First-principles data

We ran DFT-r2SCAN on ReSmRa2O6 in Fm-3m and found that its formation energy is -2.81 eV/atom.